First-principles data

Compound; Symmetry; Functional; Result
ordered Ta0.5Nb0.5Mo; Fm-3m, No. 225; r²SCAN; "mean Bader charge (Ta) 0.47 e; mean Bader charge (Nb) 0.65 e; mean Bader charge (Mo) -0.56 e"
Cs2Ni(SO4)2·6H2O; P2_1/c, No. 14; r2SCAN+U; "mean Bader charge (Cs) 0.91 e; mean Bader charge (Ni) 1.42 e; mean Bader charge (H) 0.64 e; mean Bader charge (S) 4.06 e; mean Bader charge (O) -1.36 e"
Ac5NaS8; I-4, No. 82; r2SCAN+rVV10; "mean Bader charge (Na) 0.88 e; mean Bader charge (Ac) 2.05 e; mean Bader charge (S) -1.39 e"
CsAc(TeO3)2; C2/c; r²SCAN; "mean Bader charge (Cs) 0.88 e; mean Bader charge (Ac) 2.39 e; mean Bader charge (Te) 2.22 e; mean Bader charge (O) -1.29 e"
C10H7ClN2; P21/c; r2SCAN+rVV10; "mean Bader charge (C) 0.19 e; mean Bader charge (H) 0.15 e; mean Bader charge (N) -1.34 e; mean Bader charge (Cl) -0.27 e"
Al3S14Y6; P3, No. 143; r²SCAN; "mean Bader charge (Y) 2.06 e; mean Bader charge (Al) 2.36 e; mean Bader charge (S) -1.39 e"
Ba2Ga4Si3Zn; P-4m2, No. 115; r²SCAN; "mean Bader charge (Ba) 1.23 e; mean Bader charge (Zn) -0.19 e; mean Bader charge (Ga) -0.11 e; mean Bader charge (Si) -0.61 e"
AlBa2Ge4Mg3; P-4m2, No. 115; r²SCAN; "mean Bader charge (Ba) 1.21 e; mean Bader charge (Mg) 1.51 e; mean Bader charge (Al) 1.08 e; mean Bader charge (Ge) -2.01 e"
RbSe6Th2; Immm, No. 71; r2SCAN+rVV10; "mean Bader charge (Rb) 0.82 e; mean Bader charge (Th) 2.23 e; mean Bader charge (Se) -0.88 e"
AuCa2Ga; Amm2, No. 38; r²SCAN; "mean Bader charge (Ca) 1.36 e; mean Bader charge (Au) -1.71 e; mean Bader charge (Ga) -1.01 e"
C15H14N2O3; Cc, No. 9; r2SCAN+rVV10; "mean Bader charge (C) 0.21 e; mean Bader charge (H) 0.10 e; mean Bader charge (O) -1.18 e; mean Bader charge (N) -0.53 e"
CaSb2O4; C2/m; r2SCAN+rVV10; "mean Bader charge (Ca) 1.63 e; mean Bader charge (Sb) 1.88 e; mean Bader charge (O) -1.35 e"
Au7Bi2In2Sn; C2/m, No. 12; r²SCAN; "mean Bader charge (Au) -0.46 e; mean Bader charge (In) 0.75 e; mean Bader charge (Sn) 0.79 e; mean Bader charge (Bi) 0.47 e"
Ga2Ni5Rh; Pbam, No. 55; r²SCAN; "mean Bader charge (Ni) -0.09 e; mean Bader charge (Rh) -0.56 e; mean Bader charge (Ga) 0.51 e"
Sr4Mo3O10; Immm; r2SCAN+U; "mean Bader charge (Sr) 1.62 e; mean Bader charge (Mo) 2.31 e; mean Bader charge (O) -1.34 e"
Ni6Rh2Pt; C2/m; r²SCAN; "mean Bader charge (Ni) 0.16 e; mean Bader charge (Rh) -0.20 e; mean Bader charge (Pt) -0.56 e"
4H-SnS2; P63mc; r2SCAN+rVV10; "mean Bader charge (Sn) 1.69 e; mean Bader charge (S) -0.84 e"
Ge4Ir2La3Pt2; Immm, No. 71; r²SCAN; "mean Bader charge (La) 1.64 e; mean Bader charge (Ir) -0.88 e; mean Bader charge (Pt) -1.32 e; mean Bader charge (Ge) -0.13 e"
C5H8N6O; P21/c; r2SCAN+rVV10; "mean Bader charge (C) 1.08 e; mean Bader charge (H) 0.49 e; mean Bader charge (O) -1.29 e; mean Bader charge (N) -1.34 e"
RbLi2NbS4; I-42m; r2SCAN+rVV10; "mean Bader charge (Rb) 0.81 e; mean Bader charge (Li) 0.90 e; mean Bader charge (Nb) 1.98 e; mean Bader charge (S) -1.15 e"
CoPdPt; Cmcm; r²SCAN; "mean Bader charge (Co) 0.53 e; mean Bader charge (Pd) -0.02 e; mean Bader charge (Pt) -0.50 e"
S2SrY; R-3m, No. 166; r²SCAN; "mean Bader charge (Sr) 1.41 e; mean Bader charge (Y) 1.83 e; mean Bader charge (S) -1.62 e"
InS6Tb3; Pnnm, No. 58; r²SCAN; "mean Bader charge (Tb) 1.96 e; mean Bader charge (In) 1.44 e; mean Bader charge (S) -1.22 e"
Cl8CsK2Zr; P2/m, No. 10; r2SCAN+rVV10; "mean Bader charge (Cs) 0.89 e; mean Bader charge (K) 0.87 e; mean Bader charge (Zr) 2.45 e; mean Bader charge (Cl) -0.63 e"
K2(HCO3)F·H2O; P2_1/m, No. 11; r²SCAN; "mean Bader charge (K) 0.89 e; mean Bader charge (H) 0.64 e; mean Bader charge (C) 2.34 e; mean Bader charge (O) -1.30 e; mean Bader charge (F) -0.84 e"
AuPdV3; I4mm, No. 107; r²SCAN; "mean Bader charge (V) 0.46 e; mean Bader charge (Pd) -0.63 e; mean Bader charge (Au) -0.74 e"
Ir7Ru3; C2/m, No. 12; r²SCAN; "mean Bader charge (Ru) 0.33 e; mean Bader charge (Ir) -0.14 e"
Cs2LiTlBr6; Fm-3m; r2SCAN+rVV10; "mean Bader charge (Cs) 0.86 e; mean Bader charge (Li) 0.91 e; mean Bader charge (Tl) 1.18 e; mean Bader charge (Br) -0.64 e"
ordered Hg0.2Cd0.8Se; R3m, No. 160; r2SCAN+rVV10; "mean Bader charge (Hg) 0.43 e; mean Bader charge (Cd) 0.81 e; mean Bader charge (Se) -0.74 e"
C18H54B2P2Si4; P-1, No. 2; r2SCAN+rVV10; "mean Bader charge (Si) 2.90 e; mean Bader charge (B) 1.72 e; mean Bader charge (C) -0.89 e; mean Bader charge (P) 1.67 e; mean Bader charge (H) -0.04 e"
Li2CmMo4PoO16; P-4, No. 81; r²SCAN; "mean Bader charge (Li) 0.94 e; mean Bader charge (Cm) 2.26 e; mean Bader charge (Mo) 2.70 e; mean Bader charge (Po) 2.51 e; mean Bader charge (O) -1.09 e"
AgCl6TcTl; P-31c, No. 163; r2SCAN+rVV10; "mean Bader charge (Tl) 0.80 e; mean Bader charge (Ag) 0.65 e; mean Bader charge (Tc) 1.72 e; mean Bader charge (Cl) -0.53 e"